{"compound": "Zr2Ta3Cr", "space_group": "R-3m", "method": "PBEsol+DMFT", "γ [mJ/(mol K²)]": 26.910}